According to GGA-PBEsol, LiO6Rb (space group C2/m) has a unit cell volume of 221.6 Å³, a number of formula units Z of 2 and a volume per atom of 13.85 Å³. At the PET-MAD-S 1.6 (machine-learned potential) level, Au2MgTa (space group Pmmm) shows a unit cell volume of 68.86 Å³, a number of formula units Z of 1 and a volume per atom of 17.22 Å³. According to r²SCAN+D3(BJ), CsPbI3 (space group Pm-3m) has a unit cell volume of 248.5 Å³, a number of formula units Z of 1 and a volume per atom of 49.70 Å³. According to MACE-MPA-0 (machine-learned potential), MgCdZn8Se10 (space group P3m1) has a unit cell volume (20 atoms) of 494.4 Å³. According to r²SCAN+rVV10, AsTeYZn (space group P3m1) has a unit cell volume of 103.3 Å³ and a number of formula units Z of 1. At the SevenNet-0 (machine-learned potential) level, SrLaAg2Ge2 (space group P-3m1) shows a unit cell volume of 151.6 Å³ and a number of formula units Z of 1. According to r²SCAN, KEuMo2O8 (space group P-1) has a unit cell volume (Z = 2) of 347.3 Å³. According to Stillinger-Weber (force field), Cd3ZnSe4 (space group P-4m2) has a unit cell volume (8 atoms) of 210.9 Å³. According to GGA-PBEsol, CaMg4Hg (space group Cmmm) has a unit cell volume of 285.5 Å³ and a number of formula units Z of 2. At the HSEsol+SOC level, GePtSiTi (space group Pmn2_1) shows a unit cell volume of 124.0 Å³ and a number of formula units Z of 2. At the PET-OMAD-S (machine-learned potential) level, hexagonal Na3Sb (space group P63/mmc) shows a unit cell volume (8 atoms) of 231.2 Å³ and a volume per atom of 28.91 Å³. According to r²SCAN, CoPZr4 (space group P4/mcc) has a unit cell volume (12 atoms) of 222.7 Å³.